First-principles data

With r2SCAN with HSE06 band edges, we obtain for the N$_{\mathrm{O}}$ defect in tetragonal Na$_{2}$HgO$_{2}$ (#139) a number of unpaired electrons per defect of charge +2 of 1, a number of unpaired electrons per defect of charge +1 of 2, a number of unpaired electrons per defect of charge 0 of 1 and a number of unpaired electrons per defect of charge -1 of 0.00. Calculations on Mg on Na's site in NaLi3SiO4 (I41/a) with r2SCAN with HSE06 band edges (remark: further charges may be stable) yield a number of unpaired electrons per defect of charge +1 of 0.00 and a number of unpaired electrons per defect of charge 0 of 1. With r2SCAN with HSE06 band edges, we obtain for the v$_{\mathrm{Cs}}$ defect in orthorhombic lithium cesium sulfate (#62) (remark: further charges may be stable; The perfect crystal gains by a distortion that a defect or a carrier set off in another calculation, so it is probably unstable at 0 K, and these numbers are for the undistorted form) a number of unpaired electrons per defect of charge 0 of 1 and a number of unpaired electrons per defect of charge -1 of 0.00. With r2SCAN with HSE06 band edges, we obtain for H on O's site in ZrO2 (Pca21) (site 4a at 0.13 0.43 0.36) (remark: further charges may be stable) a number of unpaired electrons per defect of charge +1 of 0.00, a number of unpaired electrons per defect of charge 0 of 1 and a number of unpaired electrons per defect of charge -1 of 0.00. Calculations on the Mn$_{\mathrm{Cu}}$ defect in monoclinic NdCuS$_{2}$ (#14) with r2SCAN with HSE06 band edges yield a number of unpaired electrons per defect of charge +1 of 5 and a number of unpaired electrons per defect of charge 0 of 4. Calculations on the S$_{\mathrm{O}}$ defect in α-PbO2-type germania with r2SCAN with HSE06 band edges (remark: further charges may be stable) yield a number of unpaired electrons per defect of charge +3 of 1, a number of unpaired electrons per defect of charge +2 of 0.00 and a number of unpaired electrons per defect of charge 0 of 0.00. With r2SCAN+rVV10 with HSE06 band edges, we obtain for the Li$_{\mathrm{Sr}}$ defect in trigonal Ra$_{2}$SrSe$_{3}$ (#164) (remark: further charges may be stable) a number of unpaired electrons per defect of charge +3 of 0.00, a number of unpaired electrons per defect of charge 0 of 1 and a number of unpaired electrons per defect of charge -1 of 0.00. Calculations on S on F's site in Ba3NF3 (P21/m) (site 2e at 0.65 0.25 0.61) with r2SCAN with HSE06 band edges (remark: further charges may be stable) yield a number of unpaired electrons per defect of charge 0 of 1 and a number of unpaired electrons per defect of charge -1 of 0.00. With r2SCAN with HSE06 band edges, we obtain for the Cl$_{\mathrm{O}}$ defect in zircon-type scandium vanadate (#141) (remark: further charges may be stable) a number of unpaired electrons per defect of charge +1 of 0.00 and a number of unpaired electrons per defect of charge 0 of 1. Calculations on interstitial Cu in SrCuSb (P63/mmc) with r2SCAN+rVV10 with HSE06 band edges yield a number of unpaired electrons per defect of charge +1 of 0.00 and a number of unpaired electrons per defect of charge 0 of 1. Calculations on the Al$_{\mathrm{Ti}}$ defect in defect spinel Zn$_{2}$Ti$_{3}$O$_{8}$ with r2SCAN with HSE06 band edges (remark: further charges may be stable) yield a number of unpaired electrons per defect of charge +1 of 0.00, a number of unpaired electrons per defect of charge 0 of 1 and a number of unpaired electrons per defect of charge -1 of 0.00. With r2SCAN with HSE06 band edges, we obtain for interstitial O in Ba3W2O9 (R-3c) (remark: further charges may be stable) a number of unpaired electrons per defect of charge +2 of 0.00, a number of unpaired electrons per defect of charge +1 of 1, a number of unpaired electrons per defect of charge 0 of 0.00 and a number of unpaired electrons per defect of charge -2 of 0.00. Calculations on the Li$_{\mathrm{Ca}}$ defect in monoclinic Na$_{2}$CaZrSi$_{2}$O$_{7}$F$_{2}$ (#14) with r2SCAN with HSE06 band edges (remark: further charges may be stable) yield a number of unpaired electrons per defect of charge 0 of 1 and a number of unpaired electrons per defect of charge -1 of 0.00. With r2SCAN with HSE06 band edges, we obtain for the Zr$_{\mathrm{Y}}$ defect in tetragonal yttrium thiophosphate (#142) (crystallographic site 8a located at 0, 0.25, 0.38) a number of unpaired electrons per defect of charge +1 of 0.00, a number of unpaired electrons per defect of charge 0 of 1, a number of unpaired electrons per defect of charge -1 of 0.00 and a number of unpaired electrons per defect of charge -3 of 0.00. With r2SCAN with HSE06 band edges, we obtain for interstitial Mo in Pr2MoB2O9 (P-1) (remark: further charges may be stable) a number of unpaired electrons per defect of charge -1 of 1 and a number of unpaired electrons per defect of charge -2 of 2. With r2SCAN with HSE06 band edges, we obtain for the Co$_{\mathrm{Ba}}$ defect in tetragonal BTO (remark: further charges may be stable; By its imaginary polar vibration the perfect crystal would distort at 0 K, and these numbers are for the undistorted form) a number of unpaired electrons per defect of charge +2 of 3, a number of unpaired electrons per defect of charge +1 of 2 and a number of unpaired electrons per defect of charge 0 of 3. Calculations on Mg on In's site in In3AlN4 (Cm) (site 2a at 0 0 0) with r2SCAN with HSE06 band edges (remark: further charges may be stable) yield a number of unpaired electrons per defect of charge 0 of 1 and a number of unpaired electrons per defect of charge -1 of 0.00. Calculations on interstitial Mo in α-Al2O3 (R-3c) with r2SCAN with HSE06 band edges yield a number of unpaired electrons per defect of charge +5 of 1, a number of unpaired electrons per defect of charge +4 of 2, a number of unpaired electrons per defect of charge +3 of 3, a number of unpaired electrons per defect of charge +2 of 2, a number of unpaired electrons per defect of charge +1 of 1 and a number of unpaired electrons per defect of charge 0 of 0.00. Calculations on interstitial H in TiSi2O6 (C2/c) with r2SCAN with HSE06 band edges (remark: further charges may be stable) yield a number of unpaired electrons per defect of charge +1 of 0.00 and a number of unpaired electrons per defect of charge 0 of 1. With r2SCAN with HSE06 band edges, we obtain for the S$_{\mathrm{N}}$ defect in baddeleyite-type tantalum oxynitride (remark: further charges may be stable) a number of unpaired electrons per defect of charge +1 of 0.00 and a number of unpaired electrons per defect of charge 0 of 1. Calculations on S vacancy in CsCuS4 (P212121) (site 4a at 0.18 0.9 0.1) with r2SCAN+rVV10 with HSE06 band edges (remark: further charges may be stable) yield a number of unpaired electrons per defect of charge 0 of 0.00, a number of unpaired electrons per defect of charge -1 of 1 and a number of unpaired electrons per defect of charge -2 of 0.00. Calculations on the v$_{\mathrm{Sn}}$ defect in monoclinic Mg$_{2}$Sn$_{2}$As$_{3}$P (#5) with r2SCAN+rVV10 with HSE06 band edges (remark: further charges may be stable) yield a number of unpaired electrons per defect of charge +2 of 0.00, a number of unpaired electrons per defect of charge +1 of 1 and a number of unpaired electrons per defect of charge 0 of 0.00. Calculations on the Si$_{\mathrm{P}}$ defect in tetragonal LiBeP (#129) with r2SCAN with HSE06 band edges yield a number of unpaired electrons per defect of charge +1 of 0.00, a number of unpaired electrons per defect of charge 0 of 1 and a number of unpaired electrons per defect of charge -1 of 0.00. With r2SCAN with HSE06 band edges, we obtain for C on N's site in Ca4SiN4 (P21/c) (site 4e at 0.4 0.53 0.6) (remark: further charges may be stable) a number of unpaired electrons per defect of charge +3 of 0.00, a number of unpaired electrons per defect of charge +2 of 1, a number of unpaired electrons per defect of charge 0 of 1 and a number of unpaired electrons per defect of charge -1 of 0.00.